Simulation summary

[DFT-r2SCAN] SmIr2Ge2 (P4/nmm): superconducting Tc at mu* = 0.10 in the absence of 4f moments = 3.7 K, superconducting Tc at mu* = 0.16 in the absence of 4f moments = 1.9 K